Compound & Space group & System & Theory & Result \\
\hline
Pb$_{5}$ZrTi$_{4}$O$_{15}$ & Cmm2 & - & hybrid DFT (HSE06) & magnetization M 0.00 μB per atom \\
Cs$_{2}$MnI$_{6}$ & Fm-3m & - & r2SCAN+U+rVV10 & total DOS at the Fermi energy calculated with SOC 0.63 per eV per atom \\
U$_{2}$Pt$_{2}$In (110) & P4/mbm & half a plane of In termination above U & DFT (r2SCAN) & In surface-atom displacement along the outward normal, referenced to the slab center -0.07 Å \\
Cs$_{3}$IO$_{5}$ & Cmcm & substitutional F on the O site, at (x, y, z) = (0.19, 0.75, 0.25), Wyckoff 8g & r2SCAN with HSE06 band edges & (+1/0) donor level above the valence band 1.66 eV; (+1/0) donor level below the conduction band 2.32 eV; (0/-1) acceptor level above the valence band 2.41 eV; (0/-1) acceptor level below the conduction band 1.56 eV \\